Simulation summary

- GaZn2Ag3 (No. 164): r²SCAN root-mean-square Fermi velocity 13.79 10⁵ m/s, plasma frequency along a 8.26 eV, plasma frequency along b 8.26 eV, plasma frequency along c 7.78 eV
- VZnCuO4(21-31) surface (No. 146): r2SCAN+U+rVV10 surface energy 0.8 J/m²
- Ce2PO2 (P-3m1): r²SCAN interband ε2 (0.5 eV) 4.2, interband ε2 (0.75 eV) 1.6, interband ε2 (1 eV) 1.2, interband ε2 (1.25 eV) 1.1, interband ε2 (1.5 eV) 4.8, interband ε2 (2 eV) 8.4
- Ti6InSb (Amm2): r²SCAN log moment slope with log volume 1.94, hydrostatic bulk modulus 114 GPa
- C10H10Cl2ZnN6O2 (No. 2), lattice parameters set to C10H10Cl2HgN6O2 values: r2SCAN+D3(BJ) calculated band gap 2.7 eV
- TiRh7 (Fm-3m), +3% biaxial strain in the (001) plane: GGA-PBEsol lowest optical phonon at the zone centre (negative if imaginary) 99.70 cm⁻¹
- W3Ta (No. 129): optB86b-vdW formation energy -0.1 eV per atom
- Ni2YLa (No. 26): r²SCAN elastic constant (C44) 19.7 GPa, elastic constant (C55) 17.9 GPa, elastic constant (C66) 29.7 GPa
- Nb4SiC3 (No. 194): r²SCAN volume 13 Å³ per atom
- SbTeI (No. 12): r2SCAN + spin-orbit coupling (remark: The undoped crystal's own electrons and holes change the coefficient by 10 μV/K or more up to 10¹⁹ per cm³ at 900 K, and the second set's often at heavier doping and lower temperature too. Those values hang on the gap, and on giving electrons and holes the same relaxation time. r2SCAN usually makes a gap too narrow. HSE06 gives these bands a gap of 1.04 eV) undoped Seebeck coefficient (best conducting, 600 K) -566 μV/K, undoped Seebeck coefficient (best conducting, 900 K) -363 μV/K, undoped Seebeck coefficient (second, 600 K) -444 μV/K, undoped Seebeck coefficient (second, 900 K) -316 μV/K, undoped Seebeck coefficient (third, 600 K) 122 μV/K, undoped Seebeck coefficient (third, 900 K) 99 μV/K
- SrMgGa2 (Pnma): r²SCAN colour CIELAB (L*) 75, colour CIELAB (a*) 2, colour CIELAB (b*) -4, colour CIELAB (C*) 4
- Cu2PdSr (No. 166): WC (remark: doubtful) density of states within about 0.2 eV of the Fermi level 0.387 states/eV per atom